First-principles data

Formula; Space group; Method; Result; experimental value
trigonal WHfSi; No. 156; r2SCAN meta-GGA; "C13 140.9 GPa; C33 259.6 GPa; C44 88.95 GPa; VRH Poisson's ratio 0.402; polycrystalline longitudinal elastic wave velocity vl 4.120 km/s; speed of sound (shear waves, polycrystal) 1.665 km/s"; -
hexagonal La2O2S; P-3m1; DFT (PBEsol); "C13 73.26 GPa; C33 166.3 GPa; C44 64.48 GPa; VRH Poisson's ratio 0.288; polycrystalline longitudinal elastic wave velocity vl 5.504 km/s; speed of sound (shear waves, polycrystal) 3.005 km/s"; -
trigonal ordered Ga0.5Al0.5N; No. 156; DFT (PBEsol); "C13 97.95 GPa; C33 380.8 GPa; C44 97.24 GPa; VRH Poisson's ratio 0.259; empirically predicted hardness HV 16.98 GPa; polycrystalline longitudinal elastic wave velocity vl 8.539 km/s"; -
Lu; P63/mmc; DFT (PBEsol); "C13 23.47 GPa; C33 100.1 GPa; C44 34.34 GPa; VRH Poisson's ratio 0.215; polycrystalline longitudinal elastic wave velocity vl 3.043 km/s; speed of sound (shear waves, polycrystal) 1.834 km/s"; C13 = 28 GPa (single crystal), C33 = 80.9 GPa (single crystal), C44 = 26.8 GPa (single crystal), Poisson's ratio = 0.261 (hcp), longitudinal speed of sound = 2.765 km/s (293 K), transverse speed of sound = 1.574 km/s (293 K)